Calculated properties

Within DFT (r2SCAN), SrCa2V2O8 (R-3m, rhombohedral) is found to have a ΔE_hull of 1 meV/atom, a cohesive energy of 6.02 eV/atom and a theoretical density of 3.89 g/cm^3. Within r2SCAN+rVV10, TlSe-type TlInS2 is found to have a m_e* (∥ ab) of 0.56 m_e and an electron effective mass along the c axis of 0.27 m_e. SrPtRuO6 (P312) was studied in DFT (r2SCAN), where its L* equals 45, its CIE a* equals 2, its b* (CIELAB color) equals -9 and its CIE 1976 a,b chroma equals 9. Within DFT (LDA), A15 W (+1% uniaxial strain along [110], other dimensions held) is found to have a D(E) averaged from about 0.2 eV below to about 0.2 eV above E_F of 0.321 states/eV per atom. Within DFT (r2SCAN), LaMg4Ir (Pmma) is found to have an interband imaginary permittivity ε″ at 3 eV of 10 and an interband imaginary permittivity ε″ at 5 eV of 5.0. AgRuF5 (C2/c, monoclinic) was studied in DFT (r2SCAN), where its ΔE to next VB (same spin) equals 0.00 eV. Fe3Co5 (R-3m, rhombohedral) was studied in DFT (r2SCAN), where its N(E_F) equals 0.74 per eV per atom. Within DFT (r2SCAN), the (210) facet of Zn2Ge3O8 (P4332, cubic) (outermost layer O (out of 4 O), subsurface O, half a plane of Zn, Ge2O3, 3 O (out of 4 O) and 2 Zn) is found to have an E_SS − E_V (filled surface states) of 1.52 eV, an onset of empty surface states below the bulk CB edge of 0.12 eV and an azimuthally averaged tensile surface stress of 0.5 N/m. F on S's site in Cu3NbSe2S2 (Cmm2) was studied in r2SCAN with HSE06 band edges, where its (+1/0) level relative to the valence band maximum equals 1.49 eV, its (+1/0) level's depth below the conduction band minimum equals 0.83 eV, its (0/−1) level relative to the valence band maximum equals 2.22 eV and its (0/−1) level's depth below the conduction band minimum equals 0.10 eV. Sr2AgO2F2 (I4/mmm, tetragonal) was studied in DFT (r2SCAN), where its Ag-site V_zz equals 13.2 ×10²¹ V/m², its η_Q(Ag) equals 0.00, its Sr-site V_zz equals 0.07 ×10²¹ V/m², its η_Q(Sr) equals 0.00, its unsigned quadrupole coupling constant (QCC) of Sr equals 0.480 MHz and its highest nuclear quadrupole resonance frequency of strontium equals 0.080 MHz. Within DFT (r2SCAN), CaGaGe (P63/mmc, hexagonal) is found to have a compression modulus of 55 GPa. Within DFT (r2SCAN), ZrPt12In3 (P4/mmm) is found to have a theoretical band gap in the presence of spin-orbit coupling of 0.00 eV.